Computed values

RbAmGeS4 (P2_1) by r²SCAN+rVV10 → net magnetic moment 0.86 μB per atom
LiAgCuCl4 (Imma) by r²SCAN → net magnetic moment 0.00 μB per atom